Formula  Symmetry  Functional  Result
C₁₈H₁₄N₄OS  P2₁  r²SCAN+rVV10  unit cell volume (76 atoms) 757.7 Å³
Cs₂KLuI₆  Fm3̄m  r²SCAN+rVV10  unit cell volume (Z = 4) 1911 Å³
Zn₂Pb  Fm3̄m  WC  unit cell volume (Z = 4) 279.1 Å³
AgNiTiO₄  Imma  PBE+U  unit cell volume 333.5 Å³; number of formula units Z 4